Calculated properties

compound, space group, system, functional, remark, result
Sn4PtBa, #63, -, r²SCAN, -, states at the Fermi level per eV per atom of its element (Ba 5d) 0.32; states at the Fermi level per eV per atom of its element (Pt 5d) 0.25; states at the Fermi level per eV per atom of its element (Sn 5s) 0.087; states at the Fermi level per eV per atom of its element (Sn 5p) 0.43
GaSe2, #2, -, r2SCAN+rVV10, -, energy above hull 89 meV/atom; cohesive energy 3.30 eV/atom; density 4.92 g/cm³
P-6m2 MoC(11-20) on P63mc AlN(11-20), -, -, r2SCAN+rVV10 with HSE06 band edges, this method failed a lab check: a barrier's change between two metals on one substrate, electron barrier 2.02 eV; hole barrier 3.63 eV
RhNiCaAs2, #129, -, r²SCAN, -, interband ε2 (3 eV) 9.4; interband ε2 (5 eV) 7.5
Bi4Sr10O3, #139, "(1 0 1) facet, top layer half a layer of SrO, then Sr, SrO and Sr", r2SCAN+rVV10, -, tensile surface stress averaged over directions 1.3 N/m
IrCoMnNb, #47, -, r²SCAN, -, permittivity at 633 nm (ε1) 11; permittivity at 633 nm (ε2) 24
K2PuB2O6, #166, -, r²SCAN, -, computed band gap 1.0 eV
BaAg2Al6, P4/mmm, -, r²SCAN, -, states at the Fermi level 0.29 per eV per atom